ordered PbSe₀.₅Te₀.₅ in I4₁/amd, no. 141, (1 0 1) face, 11.2 Å thick by HISS -> E_vac − E_CBM 3.55 eV
S₂Se₂Sn₅Te in R3m, no. 160, -1.2% equibiaxial strain in (101̄0) by DFT (r2SCAN) (remark: doubtful: differences from other cells or methods may come from unequal k-meshes, smearings or other settings) -> minimum optical phonon frequency ω_min at the Γ point (imaginary modes negative) -71.14 cm⁻¹
MgScInS4 in Imma by DFT-PBEsol -> conduction-band effective mass 0.18 m0
CrF₆GaTl₂ in Pmmn, no. 59 by r2SCAN+U -> net magnetization 0.20 T
C₁₃H₁₂Br₂N₂Zn in P1̄, no. 2 by r2SCAN+rVV10 -> n(N 2p) per atom summed over filled states 3.6, DOS-weighted average of E − E_VBM over occupied N 2p states -5.23 eV, n(H 1s) per atom summed over filled states 0.7, DOS-weighted average of E − E_VBM over occupied H 1s states -5.66 eV, n(Zn 3d) per atom summed over filled states 10, DOS-weighted average of E − E_VBM over occupied Zn 3d states -5.67 eV
Hf2Ga in I4/mcm by DFT (r2SCAN) -> ΔSC 0.23 meV, relative variation of the superconducting energy gap Δ 50 %, λL 59 nm, SC coherence length (ξ) 220 nm, γ (with electron-phonon mass enhancement) 9.8 mJ/(K² mol of formula units), density of states at the Fermi level for both spins 0.89 per eV per atom
Ni₂PZn in Pnma, no. 62 by DFT (r2SCAN) -> shortest Ni–P bond length 2.21 angstrom, shortest Ni–Zn bond length 2.54 angstrom
O₂SbU₂ in I4/mmm, no. 139 by DFT (r2SCAN) -> imaginary part of the interband dielectric function at 0.5 eV 13, imaginary part of the interband dielectric function at 0.75 eV 15, imaginary part of the interband dielectric function at 1 eV 10, imaginary part of the interband dielectric function at 1.25 eV 9.2, imaginary part of the interband dielectric function at 1.5 eV 16, imaginary part of the interband dielectric function at 2 eV 8.4
Bi₃CuTi₅ in P6₃/mcm, no. 193, (112̄0) face by r2SCAN+rVV10 -> surface energy 1.42 J m-2
Ag₂AuFrS₂ in C2/m, no. 12 by r2SCAN+rVV10 -> volume 29.1 Å³ per atom
GeHfZn in P4/nmm, no. 129 by DFT (r2SCAN) -> wavelength of the dip in R(λ) 650 nm, reflectivity at the bottom of the spectral dip 48 %
ScSe₂Tl in R3̄m, no. 166, temperature: 300, bands: hse06, carriers: electrons, doping: 19 by AMSET (r2SCAN's bands fitted to HSE06's, with spin-orbit coupling) -> relative contribution of polar optical phonons to electron scattering in the pure crystal at 300 K 92 %, electron POP scattering rate at 300 K (undoped crystal) 135.8 per ps, AMSET-predicted Seebeck coefficient α at 300 K for 10¹⁹ cm⁻³ electron doping -386 uV/K
EuSb₂Zr in R3̄m, no. 166 by r2SCAN+rVV10 -> magnetic moment per atom 0.00 μB per atom
amorphous (SiO₂)₀.₇₃₄(Al₂O₃)₀.₁₄₆(Sc₂O₃)₀.₁₂ by hybrid DFT (HSE06) (remark: a learned potential made the glass) -> computed Eg (with band tails) 5.491 eV
AgF₆Ge in P1̄, no. 2 by r2SCAN and HSE06 -> high-frequency dielectric constant ε∞ 2.48, phonon contribution to the static permittivity 3.48, optical refractive index 1.57, n_max − n_min 0.173, reflectivity below the band gap 0.050, electronic contribution to the polarizability 8.16 Å³ per formula unit
BiIn₄Se₃ in I4/mmm, no. 139 by DFT-PBEsol -> formation energy per atom -0.33 eV/atom